First-principles data

Bi2 Ca1 Nb1 O6 in R3 by r²SCAN -> cell volume V (hexagonal axes, 30 atoms) 432.5 Å³, volume per atom 14.42 Å³
Cu4 Sc3 Y1 in Im3̄m by GGA-PBEsol -> unit cell volume (Z = 2) 278.7 Å³, volume per atom 17.42 Å³